formula & functional & remark & result \\
\hline
Al₀.₂₅In₀.₇₅P/InP₀.₇₅As₀.₂₅ heterojunction, strained to InP (001) & HSE06+SOC & - & CBO (second layer relative to the first layer) -0.446 eV; VBO (first layer relative to the second layer) -0.219 eV; calculated band gap of the first layer 1.759 eV; calculated band gap of the second layer 1.094 eV \\
GaAs/Ga₀.₂₅Al₀.₇₅As heterojunction, strained to GaAs (001) & HSE06+SOC & - & CBO (second layer relative to the first layer) 0.223 eV; VBO (first layer relative to the second layer) 0.434 eV; calculated band gap of the first layer 1.304 eV; calculated band gap of the second layer 1.961 eV \\
In₀.₁₂₅Al₀.₈₇₅As₀.₂₅Sb₀.₇₅/Ga₀.₉₃₇₅In₀.₀₆₂₅Sb heterojunction, strained to Al₀.₈₁₂₅Ga₀.₁₈₇₅Sb (001) & HSE06+SOC & - & CBO (second layer relative to the first layer) -0.449 eV; VBO (first layer relative to the second layer) -0.458 eV; calculated band gap of the first layer 1.35 eV; calculated band gap of the second layer 0.442 eV \\
In0.625Ga0.375As/In0.8125Ga0.1875As0.4375P0.5625 on InP(001) & HSE06+SOC & - & CBO (second layer relative to the first layer) 0.206 eV; VBO (first layer relative to the second layer) 0.246 eV; calculated band gap of the first layer 0.536 eV; calculated band gap of the second layer 0.988 eV \\
LaScO3/SrZrO3 on LaScO3(001) & a dielectric-dependent hybrid+SOC & this method failed a lab check: barrier for electrons & CBO (second layer relative to the first layer) -0.803 eV \\
InSb0.4375As0.5625/AlSb heterojunction, strained to InSb0.4375As0.5625 (001) & HSE06+SOC & a layer has next to no gap & CBO (second layer relative to the first layer) 1.18 eV; VBO (first layer relative to the second layer) 0.117 eV; calculated band gap of the first layer 0.0277 eV; calculated band gap of the second layer 1.32 eV \\
AlP₀.₃₁₂₅As₀.₆₈₇₅/GaP₀.₂₅As₀.₇₅ heterojunction, strained to GaAs (001) & HSE06+SOC & - & CBO (second layer relative to the first layer) 0.196 eV; VBO (first layer relative to the second layer) -0.619 eV; calculated band gap of the first layer 1.930 eV; calculated band gap of the second layer 1.506 eV \\
InP₀.₅₆₂₅As₀.₄₃₇₅/Al₀.₇₅In₀.₂₅As heterojunction, strained to InP (110) & HSE06+SOC & - & CBO (second layer relative to the first layer) 0.625 eV; VBO (first layer relative to the second layer) 0.168 eV; calculated band gap of the first layer 0.919 eV; calculated band gap of the second layer 1.713 eV \\
Ga₀.₆₈₇₅In₀.₃₁₂₅Sb/In₀.₃₇₅Al₀.₆₂₅As₀.₆₂₅Sb₀.₃₇₅ heterojunction, strained to In₀.₁₂₅Al₀.₈₇₅Sb (001) & HSE06+SOC & - & CBO (second layer relative to the first layer) 0.142 eV; VBO (first layer relative to the second layer) 0.500 eV; calculated band gap of the first layer 0.299 eV; calculated band gap of the second layer 0.940 eV \\
Ga₀.₁₈₇₅Al₀.₈₁₂₅P/Al₀.₉₃₇₅In₀.₀₆₂₅P heterojunction, strained to GaP (001) & HSE06+SOC & - & CBO (second layer relative to the first layer) -0.088 eV; VBO (first layer relative to the second layer) 0.029 eV; calculated band gap of the first layer 2.208 eV; calculated band gap of the second layer 2.150 eV \\
Cd0.4375Mg0.5625S0.25Te0.75/ZnTe on ZnTe(001) & HSE06+SOC & - & CBO (second layer relative to the first layer) 0.529 eV; VBO (first layer relative to the second layer) -0.386 eV; calculated band gap of the first layer 1.85 eV; calculated band gap of the second layer 1.99 eV \\
ZnS0.5Te0.5/MgS0.9375Te0.0625 on ZnSe(001) & HSE06+SOC & - & CBO (second layer relative to the first layer) 0.107 eV; VBO (first layer relative to the second layer) 1.374 eV; calculated band gap of the first layer 2.149 eV; calculated band gap of the second layer 3.630 eV \\
InP/InP₀.₆₂₅As₀.₃₇₅ heterojunction, strained to InP (001) & HSE06+SOC & - & CBO (second layer relative to the first layer) -0.173 eV; VBO (first layer relative to the second layer) -0.255 eV; calculated band gap of the first layer 1.384 eV; calculated band gap of the second layer 0.956 eV \\
Zn0.25Cd0.75S/Ge on Ge0.90625Sn0.09375(110) & HSE06+SOC & this method failed a lab check: barrier for electrons & CBO (second layer relative to the first layer) 0.135 eV \\
InAs0.5P0.5/In0.5Al0.5As on InAs(001) & HSE06+SOC & - & CBO (second layer relative to the first layer) 0.395 eV; VBO (first layer relative to the second layer) -0.020 eV; calculated band gap of the first layer 0.652 eV; calculated band gap of the second layer 1.027 eV \\
Ga₀.₈₇₅In₀.₁₂₅As/In₀.₅Al₀.₄₃₇₅Ga₀.₀₆₂₅As heterojunction, strained to In₀.₃₇₅Al₀.₆₂₅As (110) & HSE06+SOC & - & CBO (second layer relative to the first layer) 0.409 eV; VBO (first layer relative to the second layer) 0.246 eV; calculated band gap of the first layer 0.699 eV; calculated band gap of the second layer 1.35 eV \\